{"formula": "WTi₅", "sg": "#12", "xc": "DFT (r2SCAN)", "lowest zone-center optical phonon frequency (negative if imaginary) [1/cm]": 57.41}
{"formula": "MgPd2Cu", "sg": "P4/mmm", "xc": "DFT (PBEsol)", "lowest zone-center optical phonon frequency (negative if imaginary) [1/cm]": 73.24}
{"formula": "ZrNi₂P₂", "sg": "#139", "case": "biaxially strained by -1% in the (100) plane", "xc": "CHGNet 0.3.0 (machine-learned potential)", "lowest zone-center optical phonon frequency (negative if imaginary) [1/cm]": 39.67}
{"formula": "Sr₂FeAgO₆", "sg": "#148", "xc": "MACE-MPA-0 (machine-learned potential)", "lowest zone-center optical phonon frequency (negative if imaginary) [1/cm]": 15.00}
{"formula": "InGaB₂N₄", "sg": "#38", "xc": "hybrid DFT (HSE06)", "lowest zone-center optical phonon frequency (negative if imaginary) [1/cm]": 124.6}
{"formula": "WSSe", "sg": "P-6m2", "xc": "GFN1-xTB (tight binding)", "remark": "doubtful: it relaxed to a cell whose proportions differ from the given one's by over 8%", "lowest zone-center optical phonon frequency (negative if imaginary) [1/cm]": 23.46}
{"formula": "La3Au", "sg": "P4/mmm", "xc": "PET-OMat-S (machine-learned potential)", "lowest zone-center optical phonon frequency (negative if imaginary) [1/cm]": 46.98}
{"formula": "sulfur (S)", "sg": "#139", "case": "at 1 GPa", "xc": "optPBE-vdW", "lowest zone-center optical phonon frequency (negative if imaginary) [1/cm]": 187.4}
{"formula": "Eu4MgZn3Ge4", "sg": "Imm2", "xc": "DFT (PBEsol)", "lowest zone-center optical phonon frequency (negative if imaginary) [1/cm]": -41.43}
{"formula": "CaGe", "sg": "#63", "xc": "DFT-LDA", "lowest zone-center optical phonon frequency (negative if imaginary) [1/cm]": 92.16}
{"formula": "Pb₄MgSe₂Te₃", "sg": "#107", "xc": "GFN1-xTB (tight binding)", "lowest zone-center optical phonon frequency (negative if imaginary) [1/cm]": -60.15}
{"formula": "ZrIn₂Ga", "sg": "#139", "xc": "DFT (r2SCAN)", "lowest zone-center optical phonon frequency (negative if imaginary) [1/cm]": 86.50}
{"formula": "Ba2CdTe2F2", "sg": "P-4m2", "case": "on the lattice of Ba2ZnTe2F2", "xc": "SevenNet-0 (machine-learned potential)", "lowest zone-center optical phonon frequency (negative if imaginary) [1/cm]": 42.00}
{"formula": "Mg₄RhAg", "sg": "#123", "xc": "DFT (r2SCAN)", "lowest zone-center optical phonon frequency (negative if imaginary) [1/cm]": 65.73}
{"formula": "Sb₄Se₃", "sg": "#166", "case": "uniaxial strain ∥ [11̄00]: +2%", "xc": "MACE-MPA-0+D3(BJ) (machine-learned potential)", "lowest zone-center optical phonon frequency (negative if imaginary) [1/cm]": 42.27}
{"formula": "PdRh2Ga3", "sg": "P4/mmm", "xc": "PET-OMat-S (machine-learned potential)", "lowest zone-center optical phonon frequency (negative if imaginary) [1/cm]": 58.83}